DFT results

- NbCo<sub>3</sub>Ga<sub>2</sub> in P4/mmm: r2SCAN bulk modulus 160 GPa
- V<sub>2</sub>MoAl in Ama2: r2SCAN bulk modulus 188 GPa
- SrPtGe<sub>2</sub>Si in I4mm: r2SCAN bulk modulus 95 GPa
- hexagonal antiperovskite Ba<sub>3</sub>BiN: r2SCAN+rVV10 bulk modulus 29 GPa
- MgAl2GeN4 in Pmn21: r2SCAN bulk modulus 187 GPa
- Mg<sub>2</sub>Pb (dimagnesium plumbide) in Fm-3m: r2SCAN0 bulk modulus 45 GPa; vs expt.: bulk modulus = 38.6 GPa (Voigt average from measured stiffnesses)
- SrBiVO<sub>5</sub> in P-1: r2SCAN bulk modulus 41 GPa
- Hf<sub>4</sub>FeZn<sub>3</sub> in P4/mmm: r2SCAN bulk modulus 127 GPa